Crystal & Functional & Metal–substrate distance [Å] \\
\hline
film of RuAl(110) on LiYF$_4$(112) & r²SCAN+rVV10 & 2.05 \\
RuAl(110) on KCl(001) (rock salt structure) & r²SCAN+rVV10 & 2.92 \\
Re(0001) on TiO2(001) (anatase structure) & r²SCAN+rVV10 & 1.43 \\
film of Ag(001) on tetragonal zirconia-type ZrO$_2$(101) & r²SCAN+rVV10 & 2.15 \\